{"formula": "Mn2FeRu5", "sg": "Amm2", "case": "(100) surface, slab: large", "xc": "r2SCAN", "E_ad of N using r²SCAN [eV]": -1.30, "E_ad of O using r²SCAN [eV]": -0.83, "r2SCAN-calculated ΔΔE_ads(N − O) [eV]": -0.47}